DFT results

According to r2SCAN+U, double perovskite Sr$_2$CoTeO$_6$ (at T = 300 K) has a cutoff frequency for 50% of the phonon heat transport of 63 cm-1 and a cutoff frequency for 90% of the phonon heat transport of 367 cm-1.
According to r2SCAN with spin–orbit coupling, Co$_6$NiPd in C2/m, #12 has a spin-only magnetisation of 1.58 T.
According to r2SCAN+rVV10, amorphous Sn52In20W18Zn10 oxide (remark: a learned potential made the glass) has an average In Born effective charge Z* of 3.45 e, an average O Born effective charge Z* of -2.04 e, an average Sn Born effective charge Z* of 4.17 e, an average W Born effective charge Z* of 5.31 e and an average Zn Born effective charge Z* of 2.26 e.
According to r2SCAN, Cu$_2$CdPbO$_2$Te$_2$ in Fmm2, #42 (at 2 GPa) has a DOS within ~0.2 eV of E$_F$ of 0.317 states/eV per atom.
According to r2SCAN, OsO2 on ZnO(10-10) has an energy per unit interface area of 0.66 J/m².
According to r2SCAN+rVV10 with HSE06 band edges, the Sm$_{Ca}$ defect in Ca$_2$BiF in P2$_1$/c, #14 (Wyckoff position 4e at (0.36, 0.51, 0.22)) (remark: 4f levels left out) has a donor level (1+/0) above E$_v$ of 1.44 eV and a donor level (1+/0) below E$_c$ of 0.12 eV.
According to HSE06, Ag$_3$Ni$_2$RhO$_6$ in C2/m, #12 has a calculated band gap E$_g$ of 0.00 eV.
According to r2SCAN+rVV10, C18H14HgN4S2 in P-1 has an energy above hull (E$_{hull}$) of 247 meV atom⁻¹, a cohesive energy of 5.01 eV per atom, a D$_{calc}$ of 2.24 g/cm^3 and a ΔH$_f$ (incl. SOC) of 0.053 eV per atom.
According to r2SCAN+U and HSE06, NaCoPO$_4$ in P2$_1$/c, #14 has a highest polar longitudinal optical phonon frequency of 1156 cm-1.
At the r2SCAN level, LaAg$_3$ in Cmcm, #63 shows a Bader volume averaged over La sites of 23.2 Å3 and a Bader volume averaged over Ag sites of 22.4 Å3.
At the DD-RSH-CAM level, the Te$_{Sb}$ defect in BaSbO(BO$_3$) in Pnma, #62 shows a transition level (1+/1−) above E$_v$ of 3.74 eV, a transition level (1+/1−) below E$_c$ of 2.35 eV, a transition level (1−/3−) above E$_v$ of 3.80 eV and a transition level (1−/3−) below E$_c$ of 2.29 eV.
At the r2SCAN with spin–orbit coupling level, AgRh(SO$_4$)$_2$ in C2/m, #12 shows an undoped electrical conductivity over relaxation time along the best-conducting direction at 900 K of 0.0024 ×10¹⁸ per Ω m s, an electrical conductivity divided by relaxation time (undoped, second-best conducting axis, 900 K) of 0.00057 ×10¹⁸ per Ω m s and a σ/τ (no doping, third principal direction, T = 900 K) of 0.00016 ×10¹⁸ per Ω m s.